{"formula": "LiSrAg₂ intermetallic", "sg": "P6₃/mmc", "xc": "DFT (r2SCAN)", "magnetization M [Bohr magnetons per atom]": 0.00}
{"formula": "PtFe₄Ni₃ intermetallic", "sg": "C2", "case": "+3% uniaxial strain along [100]", "xc": "DFT-PBEsol", "magnetization M [Bohr magnetons per atom]": 1.59}
{"formula": "Ba₆Ru₃O₁₂Cl₂", "sg": "P3̄m1", "xc": "DFT (r2SCAN)", "magnetization M [Bohr magnetons per atom]": 0.00}
{"formula": "C₉H₈CuN₄O₃", "sg": "P1̄", "xc": "r²SCAN+rVV10", "magnetization M [Bohr magnetons per atom]": 0.04}
{"formula": "silver chromium telluride AgCr₂Te₄", "sg": "Fd3̄m", "xc": "r²SCAN+rVV10", "magnetization M [Bohr magnetons per atom]": 0.81}
{"formula": "TiNi8", "sg": "I4/mmm", "xc": "DFT (r2SCAN)", "magnetization M [Bohr magnetons per atom]": 0.39}
{"formula": "CsTl2MnBr6", "sg": "P21/c", "xc": "r²SCAN+U+rVV10", "magnetization M [Bohr magnetons per atom]": 0.40}
{"formula": "Ce2PH2Cl", "sg": "P-3m1", "xc": "DFT (r2SCAN)", "magnetization M [Bohr magnetons per atom]": 0.33}
{"formula": "Zn₂MnSiO₄(OH)₂", "sg": "P2₁/c", "xc": "r²SCAN+U", "magnetization M [Bohr magnetons per atom]": 0.00}
{"formula": "lanthanum iron oxide LaFeO₃", "sg": "R3̄c", "xc": "PBEsol+SOC", "magnetization M [Bohr magnetons per atom]": 0.58, "observed": "LaFeO3 (orthorhombic perovskite, Pnma): saturation moment per atom 0.0088 μB (single crystal, in a saturating field, weak ferromagnetic moment of canted antiferromagnet, bulk)"}
{"formula": "scandium chromium boride ScCr₂B₄", "sg": "Immm", "xc": "DFT (r2SCAN)", "magnetization M [Bohr magnetons per atom]": 0.00}
{"formula": "ZrTaNi6", "sg": "P-6m2", "xc": "DFT (r2SCAN)", "magnetization M [Bohr magnetons per atom]": 0.00}
{"formula": "strontium aluminum oxide Sr₂Al₂O₅", "sg": "P3̄m1", "xc": "DFT (r2SCAN)", "magnetization M [Bohr magnetons per atom]": 0.00}
{"formula": "MnZnSn intermetallic", "sg": "P4/nmm", "case": "on the lattice of MnZnGe", "xc": "HISS", "magnetization M [Bohr magnetons per atom]": 1.28}
{"formula": "Mg7CrO2(O2)7", "sg": "P1", "xc": "DFT (r2SCAN)", "magnetization M [Bohr magnetons per atom]": 0.00}
{"formula": "Sc3RuCo2Sn3", "sg": "P-62m", "case": "(10-10) surface, 19.2 Å film", "xc": "DFT-PBEsol", "magnetization M [Bohr magnetons per atom]": 0.01}